First-principles data

Sc2Pt2Ga3Si (Cm)
functional: r2SCAN meta-GGA
colour CIELAB (L*): 78
colour CIELAB (a*): 0.00
colour CIELAB (b*): 3
colour CIELAB (C*): 3

AcAgHg (P-6m2, hexagonal)
functional: r2SCAN meta-GGA
colour CIELAB (L*): 86
colour CIELAB (a*): -2
colour CIELAB (b*): 19
colour CIELAB (C*): 19

Cu₂Sr₃Zn₄ (P-6m2, hexagonal)
functional: r2SCAN meta-GGA
colour CIELAB (L*): 85
colour CIELAB (a*): 1
colour CIELAB (b*): 4
colour CIELAB (C*): 4

AgMg₅ (P4/mmm, tetragonal)
functional: r2SCAN meta-GGA
colour CIELAB (L*): 95
colour CIELAB (a*): -1
colour CIELAB (b*): -1
colour CIELAB (C*): 1

Sr6RhPt2 (P-31m)
functional: r2SCAN meta-GGA
colour CIELAB (L*): 72
colour CIELAB (a*): 2
colour CIELAB (b*): 12
colour CIELAB (C*): 12

Co₆ScSi₆ (P6/mmm, hexagonal)
functional: r2SCAN meta-GGA
colour CIELAB (L*): 66
colour CIELAB (a*): 8
colour CIELAB (b*): -10
colour CIELAB (C*): 13

Pt3Cu2Ag (P-3m1)
functional: r2SCAN meta-GGA
colour CIELAB (L*): 83
colour CIELAB (a*): 1
colour CIELAB (b*): 4
colour CIELAB (C*): 4

BaNiRuAs2 (I-4m2)
functional: r2SCAN meta-GGA
colour CIELAB (L*): 68
colour CIELAB (a*): 5
colour CIELAB (b*): 2
colour CIELAB (C*): 6